{"compound": "SiAsSe3", "space_group": "R-3", "method": "HSE06", "computed energy band gap [eV]": 1.77}
{"compound": "Sc3Rh3FeCo2Cd3", "space_group": "Imm2", "method": "r2SCAN", "remark": "doubtful: it relaxed to a cell whose proportions differ from the given one's by over 8%", "formation energy from the elements [eV atom⁻¹]": -0.29}
{"compound": "HfCo3B", "space_group": "Pm-3m", "method": "PBEsol", "bulk modulus B [GPa]": 238}
{"compound": "BSi2As", "space_group": "I-42d", "method": "r2SCAN+rVV10", "computed smallest valence-to-conduction band gap at the same k-point [eV]": 0.226}
{"compound": "ordered Zr0.75Ti0.25Al2", "space_group": "R3m", "method": "r2SCAN", "elastic constant C11 [GPa]": 258, "elastic constant C12 [GPa]": 51.6, "elastic constant C13 [GPa]": 54.5, "elastic constant C33 [GPa]": 256, "elastic constant C44 [GPa]": 106, "elastic constant C14 [GPa]": 4.4}
{"compound": "P63/mmc Ti3Al(10-10) on P21/c Pb2O3(10-2)", "method": "r2SCAN+rVV10", "remark": "this method failed a lab check: work of separation", "separation work [J/m²]": 4.78}
{"compound": "SrMnF6", "space_group": "P312", "method": "PBEsol+DMFT", "highest long-lived on-site d-electron moment in the paramagnetic (PM) phase [μB]": 2.957, "instantaneous d-shell moment (maximum over sites) [μB]": 3.109}
{"compound": "SrZrF6 (strontium hexafluorozirconate)", "space_group": "Cmme", "method": "HSE06", "optical dielectric constant": 2.31, "index of refraction": 1.52, "birefringence magnitude": 0.010, "sub-gap reflectivity R": 0.042, "electronic polarizability [Å³ per formula unit]": 7.99}
{"compound": "NiAs-type platinum monobismuthide", "method": "r2SCAN", "imaginary part of the interband dielectric function at 3 eV": 11, "imaginary part of the interband dielectric function at 5 eV": 7.1}
{"compound": "Mg3PN", "space_group": "P4/mbm", "method": "r2SCAN", "mean Bader atomic volume of magnesium [Å^3]": 5.5, "mean Bader atomic volume of phosphorus [Å^3]": 35.9, "mean Bader atomic volume of nitrogen [Å^3]": 19.4}
{"compound": "LaCuS2", "space_group": "P3m1", "system": "shear strain of +1.5% between the [0001] and [1-100] directions", "method": "HSE06", "min. optical phonon freq. at Γ (imag. as negative) [1/cm]": 43.35}
{"compound": "ZrNi2As2", "space_group": "I4/mmm", "method": "PBEsol", "density of states within about 0.2 eV of the Fermi energy [states/eV per atom]": 0.528}
{"compound": "Mg3Se2S", "space_group": "P-3m1", "method": "r2SCAN+rVV10", "G-modulus [GPa]": 51, "Young's modulus [GPa]": 124}
{"compound": "ZrPt3B", "space_group": "Pm-3m", "method": "MACE-MPA-0 (machine-learned potential)", "remark": "doubtful: the cell is unstable against strain in DFT", "elastic stiffness coefficient c11 [GPa]": 270.1, "elastic stiffness coefficient c12 [GPa]": 162.2, "elastic stiffness coefficient c44 [GPa]": -22.66}
{"compound": "quartz (silica)", "space_group": "P3221", "system": "carbon-on-oxygen substitution next to a sodium interstitial defect", "method": "HSE06", "remark": "C_O–Na_i(+3) may not be converged; the host may rearrange around C_O–Na_i(+3)", "total spin moment for q = +3 [μB]": 0}
{"compound": "TlCu(SeO4)(OH)", "space_group": "P21/m", "method": "r2SCAN+rVV10", "unsigned on-site spin magnetic moment (Cu, w/ SOC) [μB]": 0.69}
{"compound": "LaAg8Al4", "space_group": "I4/mmm", "method": "r2SCAN", "unscreened intraband plasma energy [eV]": 4.62, "unscreened plasma energy (minimum over polarisation directions) [eV]": 4.43, "lowest plasmon energy [eV]": 8.34, "−Re(ε)/Im(ε) at a wavelength of 633 nm": 0.57, "solar absorptance of an opaque sample [%]": 33, "visible light transmittance of a 10 nm film [%]": 27}
{"compound": "spinel CuRh2S4", "space_group": "Fd-3m", "method": "r2SCAN", "pressure coefficient of the highest-frequency mode [cm-1/GPa]": 5.6, "−∂ln ν/∂ln V for the topmost phonon mode": 1.71, "minimum mode Grüneisen parameter for frequencies at or above 50 cm-1": 0.0, "bulk modulus (K) [GPa]": 120}
{"compound": "Zn2Sn2SbP3", "space_group": "C2", "system": "(001) surface, ending in half a plane of Sb over Zn, from the bulk band edges", "method": "HSE06", "valence band maximum below the vacuum level [eV]": 4.72}
{"compound": "Ba2Pt4ZnGe3", "space_group": "P-4m2", "method": "r2SCAN", "spectral width of the indefinite-permittivity range [eV]": 0.00, "mean ε2 over 800–2500 nm (interband only, no Drude term)": 32}
{"compound": "TaV2W2Si10(001) slab", "space_group": "C2", "method": "r2SCAN", "work function [eV]": 4.24}
{"compound": "LaZn5Al7", "space_group": "Imm2", "method": "r2SCAN", "elastic constant C44 [GPa]": 24.2, "elastic constant C55 [GPa]": 30.8, "elastic constant C66 [GPa]": 33.4}
{"compound": "ZrTiSn", "space_group": "P4/nmm", "method": "PBEsol", "ρ(300 K) [uOhm cm]": 40.4}
{"compound": "matteuccite (NaHSO4·H2O)", "method": "r2SCAN", "absolute value of eQV_zz/h at the sulfur nucleus [MHz]": 9.46, "maximum sulfur nuclear quadrupole resonance (NQR) frequency [MHz]": 4.74}